Simulation summary

* HfMo2O8 [P-3m1]: rVV10 (remark: doubtful: it relaxed to a cell whose proportions differ from the given one's by over 8%) mean atomic volume 16 Å³/atom
* YZr$_2$Ga$_6$ [P6/mmm]: r²SCAN reflectivity for light of wavelength 450 nm 45 %, reflectivity for light of wavelength 550 nm 50 %, reflectivity for light of wavelength 633 nm 53 %, reflectivity for light of wavelength 650 nm 53 %